Computed values

[LDA] In7BP6As2 (Pm): cell volume V = 374.7 Å³, number of formula units Z = 1
[PET-OMat-S (machine-learned potential)] Mg3NiO4 (Pm-3m) (remark: not the ground state): cell volume V = 76.59 Å³, number of formula units Z = 1
[PBEsol] Cd2 S1 Sn4 Te5 (Cmmm, #65): cell volume V = 692.5 Å³, number of atoms in the cell = 24, volume per atom = 28.86 Å³
[HSE06] Pb2 S1 Te1 (Cmmm, #65): cell volume V (32 atoms) = 973.9 Å³
[PBEsol] Ba-Zn-Ga-Mg compound BaZnGa2Mg (I-4m2, #119): cell volume V = 229.8 Å³, number of atoms in the cell = 10
[r2SCAN] nickel phosphide (NiP2) (Pnma, #62): cell volume V (12 atoms) = 178.6 Å³, volume per atom = 14.88 Å³
[PBE+U] LaAlMnO5 (P31): cell volume V (Z = 3) = 334.8 Å³
[r2SCAN+rVV10] Sr-Rh-Sn compound Sr3RhSn3 (C2/m, #12): cell volume V = 836.9 Å³, number of formula units Z = 4, volume per atom = 29.89 Å³